DFT results

Within r2SCAN shifted to the HSE06 gap, tetragonal ordered Mg2Ge0.5Si0.5 [P4/mmm] is found to have a calculated E_onset − E_g of 1.81 eV, a direct absorption onset at α = 10 μm⁻¹ of 2.48 eV, a 589 nm absorption coefficient due to k-conserving transitions of 0.16 per μm and a η_max of an ideal 0.5 μm thick solar cell (direct transitions only) of 1.9 %. C32H24N2O14Rh2 [P-1] was studied in r2SCAN+rVV10 shifted to the HSE06 gap, where its calculated E_onset − E_g equals 0.19 eV, its direct absorption onset at α = 10 μm⁻¹ equals 3.14 eV, its 589 nm absorption coefficient due to k-conserving transitions equals 0.21 per μm and its η_max of an ideal 0.5 μm thick solar cell (direct transitions only) equals 6.5 %. monoclinic Y2SbH3 [C2/m] was studied in r2SCAN shifted to the HSE06 gap, where its calculated E_onset − E_g equals 0.33 eV, its direct absorption onset at α = 10 μm⁻¹ equals 1.44 eV, its 589 nm absorption coefficient due to k-conserving transitions equals 31 per μm and its η_max of an ideal 0.5 μm thick solar cell (direct transitions only) equals 13.7 %. Within r2SCAN+U shifted to the HSE06 gap, CrVMoO6 [P42nm] is found to have a calculated E_onset − E_g of 0.08 eV, a direct absorption onset at α = 10 μm⁻¹ of 1.82 eV, a 589 nm absorption coefficient due to k-conserving transitions of 26 per μm and a η_max of an ideal 0.5 μm thick solar cell (direct transitions only) of 29.9 %. Within r2SCAN+rVV10 shifted to the HSE06 gap, triclinic SeF [P1] is found to have a calculated E_onset − E_g of 0.25 eV, a direct absorption onset at α = 10 μm⁻¹ of 2.83 eV, a 589 nm absorption coefficient due to k-conserving transitions of 0.00 per μm and a η_max of an ideal 0.5 μm thick solar cell (direct transitions only) of 9.7 %. triclinic FeV5O12 [P1] was studied in r2SCAN+U shifted to the HSE06 gap, where its calculated E_onset − E_g equals 0.13 eV, its direct absorption onset at α = 10 μm⁻¹ equals 1.14 eV, its 589 nm absorption coefficient due to k-conserving transitions equals 17 per μm and its η_max of an ideal 0.5 μm thick solar cell (direct transitions only) equals 24.3 %. monoclinic LiSbAt4 [C2/m] was studied in r2SCAN+rVV10 shifted to the HSE06 gap, where its calculated E_onset − E_g equals 0.29 eV, its direct absorption onset at α = 10 μm⁻¹ equals 2.07 eV, its 589 nm absorption coefficient due to k-conserving transitions equals 12 per μm and its η_max of an ideal 0.5 μm thick solar cell (direct transitions only) equals 23.4 %. orthorhombic Cs2CuPdO4 [Amm2] was studied in r2SCAN shifted to the HSE06 gap, where its calculated E_onset − E_g equals 0.03 eV, its direct absorption onset at α = 10 μm⁻¹ equals 1.62 eV and its η_max of an ideal 0.5 μm thick solar cell (direct transitions only) equals 24.4 %. Within r2SCAN+rVV10 shifted to the HSE06 gap, monoclinic SnAs4S7 [P2_1/m] is found to have a calculated E_onset − E_g of 0.28 eV, a direct absorption onset at α = 10 μm⁻¹ of 2.00 eV, a 589 nm absorption coefficient due to k-conserving transitions of 12 per μm and a η_max of an ideal 0.5 μm thick solar cell (direct transitions only) of 11.6 %. Within r2SCAN+rVV10 shifted to the HSE06 gap, tetragonal Fr2HgPdCl6 [I4/mmm] is found to have a calculated E_onset − E_g of 0.22 eV, a direct absorption onset at α = 10 μm⁻¹ of 2.55 eV, a 589 nm absorption coefficient due to k-conserving transitions of 0.00 per μm and a η_max of an ideal 0.5 μm thick solar cell (direct transitions only) of 10.7 %. monoclinic InGeS3 [C2/m] was studied in r2SCAN+rVV10 shifted to the HSE06 gap, where its calculated E_onset − E_g equals 0.34 eV, its direct absorption onset at α = 10 μm⁻¹ equals 2.76 eV, its 589 nm absorption coefficient due to k-conserving transitions equals 3.8 per μm and its η_max of an ideal 0.5 μm thick solar cell (direct transitions only) equals 20.8 %. Within r2SCAN shifted to the HSE06 gap, RbCu(SeO4)2 [C2/m] is found to have a calculated E_onset − E_g of 0.26 eV, a direct absorption onset at α = 10 μm⁻¹ of 2.48 eV, a 589 nm absorption coefficient due to k-conserving transitions of 0.00 per μm and a η_max of an ideal 0.5 μm thick solar cell (direct transitions only) of 13.9 %. orthorhombic Pb2CdS3 [Imm2] was studied in r2SCAN+rVV10 shifted to the HSE06 gap, where its calculated E_onset − E_g equals 0.58 eV, its direct absorption onset at α = 10 μm⁻¹ equals 2.41 eV, its 589 nm absorption coefficient due to k-conserving transitions equals 4.2 per μm and its η_max of an ideal 0.5 μm thick solar cell (direct transitions only) equals 16.4 %. orthorhombic RbAuPaTe3 [Cmcm] was studied in r2SCAN+rVV10 shifted to the HSE06 gap, where its calculated E_onset − E_g equals 0.10 eV, its direct absorption onset at α = 10 μm⁻¹ equals 2.89 eV, its 589 nm absorption coefficient due to k-conserving transitions equals 1.7 per μm and its η_max of an ideal 0.5 μm thick solar cell (direct transitions only) equals 20.9 %. Within r2SCAN shifted to the HSE06 gap, monoclinic Sr2CuRuO6 [C2/m] is found to have a calculated E_onset − E_g of 0.07 eV, a direct absorption onset at α = 10 μm⁻¹ of 1.47 eV, a 589 nm absorption coefficient due to k-conserving transitions of 27 per μm and a η_max of an ideal 0.5 μm thick solar cell (direct transitions only) of 31.0 %. trigonal Cs3TlHg2Br8 [P-3m1] was studied in r2SCAN+rVV10 shifted to the HSE06 gap, where its calculated E_onset − E_g equals 0.55 eV, its direct absorption onset at α = 10 μm⁻¹ equals 3.07 eV, its 589 nm absorption coefficient due to k-conserving transitions equals 0.00 per μm and its η_max of an ideal 0.5 μm thick solar cell (direct transitions only) equals 3.2 %.